Calculated properties

ZrO(C2O4) [R-3m] | r²SCAN+rVV10 | volume of the unit cell (hexagonal axes): 2366 Å³ | number of atoms in the cell: 144 | volume per atom: 16.43 Å³
A15 Nb₃Au | LDA | cell volume (8 atoms): 137.6 Å³ | volume per atom: 17.20 Å³
Ca3WO6 [P21/c] | PBE | unit cell volume (20 atoms): 263.2 Å³ | volume per atom: 13.16 Å³
NaV₂O₄ [Cmcm] | r2SCAN | unit cell volume (28 atoms): 277.8 Å³
SrPtZn [Pnma] | r2SCAN | unit-cell volume: 261.0 Å³ | number of atoms in the cell: 12 | volume per atom: 21.75 Å³
GaAl₃N₃P [Cm] | r2SCAN | cell volume: 205.7 Å³ | number of formula units Z: 2
SrBiO2Cl [I41/amd] | r²SCAN+rVV10 | unit cell volume (40 atoms): 781.2 Å³ | volume per atom: 19.53 Å³
V₂NSb [P6₃/mmc] | r2SCAN | unit cell volume: 107.8 Å³ | number of formula units Z: 2
W₂Nb₅ [R3̄m] | r2SCAN | cell volume V (hexagonal axes): 362.2 Å³ | number of atoms in the cell: 21
KBeSb [P6̄m2] | r2SCAN | volume of the unit cell: 83.31 Å³ | number of atoms in the cell: 3
BaIn4Sb2 [C2/m] | MACE-MPA-0 (machine-learned potential) (remark: doubtful: it relaxed to a cell whose proportions differ from the given one's by over 8%) | cell volume (14 atoms): 449.6 Å³ | volume per atom: 32.11 Å³
Y₂RuPd [P4/mmm] | r2SCAN | unit cell volume (Z = 1): 81.72 Å³
YScCSe [P63mc] | r2SCAN | cell volume (8 atoms): 146.7 Å³
CuInSe₂ [R3m] | PET-MAD-S 1.6 (machine-learned potential) | volume of the conventional unit cell (hexagonal axes): 293.4 Å³ | number of atoms in the cell: 12
face-centered cubic Ta | r2SCAN | cell volume (4 atoms): 74.73 Å³ | volume per atom: 18.68 Å³
K₂WO₄ [C2/m] | r2SCAN | unit cell volume (28 atoms): 511.3 Å³
NbOIBr₂ [C2] | SevenNet-l3i5+D3(BJ) (machine-learned potential) | unit cell volume (Z = 4): 553.3 Å³
MnAlSi [I4/mmm] | r2SCAN | volume of the conventional unit cell: 160.4 Å³ | number of atoms in the cell: 12
Y2ScAlN4 [P2/m] | r2SCAN | volume of the conventional unit cell (8 atoms): 98.43 Å³
MgTiN2 [I41/amd] | HSE06 | unit-cell volume: 153.4 Å³ | number of formula units Z: 4
YCuZnAl [R3m] | LDA | unit-cell volume (hexagonal axes, 12 atoms): 208.6 Å³
YOBr [Cmcm] | r²SCAN+D3 | volume of the conventional unit cell (12 atoms): 261.7 Å³
Ag2InAlO4 [C2/m] | r2SCAN | conventional cell volume: 816.0 Å³ | number of atoms in the cell: 64 | volume per atom: 12.75 Å³
AlGa₃Te₄ [Pm3̄m] | LDA | unit cell volume: 192.2 Å³ | number of formula units Z: 1
FrBiSe2 [R-3m] | r²SCAN+rVV10 | volume of the conventional unit cell (hexagonal axes, Z = 3): 412.0 Å³
Li₃Sr₃Ni₄N₄ [Immm] | r2SCAN | cell volume V: 466.2 Å³ | number of atoms in the cell: 28
BaSrNF [R3m] | HSE06 | conventional cell volume (hexagonal axes, Z = 3): 250.8 Å³
C18H14ClF3O2 [P21] | r²SCAN+rVV10 | volume of the conventional unit cell: 764.6 Å³ | number of atoms in the cell: 76
Sn4TeSe3 [Pm] | r²SCAN+rVV10 | cell volume (8 atoms): 228.4 Å³ | volume per atom: 28.55 Å³
K₂NaZnF₆ [I4/m] | r2SCAN (remark: doubtful) | conventional cell volume (Z = 2): 281.1 Å³
ordered Si₁.₅Ge₀.₅C [Cmc2₁] | PBEsol | unit cell volume (24 atoms): 317.0 Å³ | volume per atom: 13.21 Å³
MoAg [Pm-3m] | EAM (force field) | cell volume: 32.85 Å³ | number of formula units Z: 1